First-principles data

La₂Ge [Pnma] was studied in r2SCAN, where its La 5d partial density of states at the Fermi level per eV per La atom equals 0.76, its La 4f partial density of states at the Fermi level per eV per La atom equals 0.065, its Ge 4s partial density of states at the Fermi level per eV per Ge atom equals 0.008 and its Ge 4p partial density of states at the Fermi level per eV per Ge atom equals 0.16. Within r2SCAN, ZrNb₅C₆ [C2/m] is found to have a lowest principal value of ρ_e-ph at 300 K from r2SCAN with any correction for spin-orbit interaction of 26.85 micro-ohm cm. BaMgSi [P4/nmm] was studied in r2SCAN, where its magnetic moment per atom equals 0.00 Bohr magnetons per atom. CaAgF₃ [Pnma] was studied in r2SCAN, where its atomic volume equals 15.1 Å³ per atom. Within r²SCAN + spin-orbit coupling, electrons in Ba2OBr2 [Ibam] is found to have a peak thermoelectric power factor per relaxation time at 300 K of 3.3 ×10¹⁰ W/(m K² s), a peak thermoelectric power factor per relaxation time at 600 K of 9.4 ×10¹⁰ W/(m K² s) and a peak thermoelectric power factor per relaxation time at 900 K of 18 ×10¹⁰ W/(m K² s). Within r²SCAN+U, Ni₂Rh₂O₅ [C2/m] is found to have a maximum atomic magnetic moment μ_max of 1.66 Bohr magnetons, a saturation magnetization of 0.00 T and a magnetic energy difference ΔE = E_other − E_FM (lowest-energy other order) of -30 meV per magnetic atom. In₈GaBi₆ [R-3] was studied in r²SCAN+rVV10, where its density of states at the Fermi energy equals 0.33 per eV per atom. A N atom occupying an O lattice site in Bi₁₀O₁₂(SeO₄)₃ [C2] (on the 4c site with fractional coordinates (0.17, 0.74, 0.97)) was studied in r²SCAN with HSE06 band edges, where its ZPL (e⁻ capture at q = 0) equals 2.68 eV, its relaxation energy E_rel (electron capture, initial charge 0) equals 0.77 eV, its mean phonon energy E_ph for capture of an electron by the 0 charge state equals 58 meV, its lower bound to the Huang-Rhys S factor for electron capture at a centre in charge state 0 equals 13.2, its classical activation energy for non-radiative electron capture by a centre of charge 0 equals 1.19 eV and its emission peak energy for radiative electron capture in charge state 0 equals 1.91 eV. MnCo3 [I4/mmm] was studied in r2SCAN, where its Mn 3d partial density of states at the Fermi level per eV per Mn atom equals 0.38 and its Co 3d partial density of states at the Fermi level per eV per Co atom equals 0.56. Within r2SCAN, Sr₂Pt₄Ga₃As [P-4m2] is found to have an elastic constant C11 of 163 GPa, an elastic constant C12 of 59.1 GPa, an elastic constant C13 of 95.4 GPa, an elastic constant C33 of 147 GPa, an elastic constant C44 of 33.0 GPa and an elastic constant C66 of -0.1 GPa. Within r²SCAN+U, a neutral Cu-site vacancy in Cu₃MgFe₂O₈ [R-3m] (μ_Cu at the Cu-rich limit) is found to have a defect formation energy of 2.57 eV. V2W3Ru [I41/amd] was studied in r2SCAN, where its bulk modulus B_0 equals 281 GPa.